First-principles data

B1 Ba1 Bi1 S4 (C2/m) by DFT-r2SCAN -> electron mass (along b) 0.21 m_e, electron mass (at 30° from the normal to the bc plane) 29 m_e, electron mass (at 30° from c) 36 m_e
Cl9 Nd7 S6 (P2/c) by r2SCAN+rVV10 -> electron mass (along b) 1.7 m_e, electron mass (along c) 2.4 m_e, electron mass (normal to the bc plane) 16 m_e